Tl3ScF6 (Fm-3m) by DFT-r2SCAN => unit cell volume (Z = 4) 780.4 Å³
KBa₅Hf₄RuTcO₁₈ (P2/m, #10) by DFT-r2SCAN => unit cell volume (Z = 1) 416.7 Å³
Sc₃InSe₄ (P2/m, #10) by r²SCAN+rVV10 => unit cell volume 1836 Å³, number of formula units Z 10
AlI₃ (P2₁/c, #14) by BLYP (remark: it relaxed far from the starting structure) => unit cell volume (Z = 4) 3284 Å³
Hg₄Se₂STe (Pm, #6) by PET-OMat-S (machine-learned potential) => unit cell volume 250.6 Å³, number of atoms in the cell 8
CoAg₃Ti₃Al (C222, #21) by DFT-PBEsol => unit cell volume 246.2 Å³, number of atoms in the cell 16
Sn₃Si₅ (P1, #1) by DFT-PBEsol => unit cell volume 199.4 Å³, number of formula units Z 1, volume per atom 24.93 Å³
In₂BPAs₂ (Imm2, #44) by SevenNet-l3i5 (machine-learned potential) => unit cell volume 267.8 Å³, number of atoms in the cell 12